Calculated properties

HSE gives As vacancy in CdInAsS [R3m] (remark: further charges may be stable) an E(+/3+) - E_VBM of 0.10 eV, an E_CBM - E(+/3+) of 0.82 eV, an E(0/+) - E_VBM of 0.83 eV, an E_CBM - E(0/+) of 0.09 eV, an E(−/0) - E_VBM of 0.87 eV and an E_CBM - E(−/0) of 0.05 eV.